Ga7AlAs8 (F-43m), C on As's site, site 16e at 0.38 0.38 0.38 by r²SCAN with HSE06 band edges => E(0/−1) - E_VBM 0.04 eV, E_CBM - E(0/−1) 1.43 eV
α-quartz SiO2 (P3221), C on O's site next to Mg on Si's site by HSE06 => E(0/−1) - E_VBM 5.14 eV, E_CBM - E(0/−1) 2.64 eV, E(−1/−2) - E_VBM 5.60 eV, E_CBM - E(−1/−2) 2.18 eV
Sm2Ti2O5S2 (I4/mmm, tetragonal), thulium at the samarium position by r²SCAN with HSE06 band edges (remark: 4f levels left out) => E(+1/0) - E_VBM 0.10 eV, E_CBM - E(+1/0) 1.87 eV
ordered Hg0.5Zn0.5S (P-4m2, tetragonal), fluorine at the sulfur position by HSE06 => E(+1/−1) - E_VBM 1.37 eV, E_CBM - E(+1/−1) 0.17 eV
C (carbon) (Fd-3m, cubic), substitutional gadolinium impurity by r²SCAN with HSE06 band edges (remark: 4f levels left out) => E(+2/+1) - E_VBM 0.20 eV, E_CBM - E(+2/+1) 5.11 eV, E(+1/0) - E_VBM 1.41 eV, E_CBM - E(+1/0) 3.90 eV, E(0/−1) - E_VBM 2.48 eV, E_CBM - E(0/−1) 2.82 eV
Ca2SiSe4 (Pnma), Br on Se's site, site 4c at 0.41 0.25 0.25 by HSE06 => E(+1/0) - E_VBM 2.41 eV, E_CBM - E(+1/0) 1.04 eV, E(0/−1) - E_VBM 2.73 eV, E_CBM - E(0/−1) 0.72 eV
beta-La2WO6 (P2_12_12_1, orthorhombic), lanthanum monovacancy, site 4a: 0.24 0.05 0.17 by r²SCAN with HSE06 band edges (remark: further charges may be stable) => E(0/−3) - E_VBM 1.58 eV, E_CBM - E(0/−3) 3.17 eV
In2S3 (indium sulfide) (R-3c, rhombohedral), zirconium at the indium position by HSE06 (remark: further charges may be stable) => E(+1/0) - E_VBM 1.39 eV, E_CBM - E(+1/0) 0.00 eV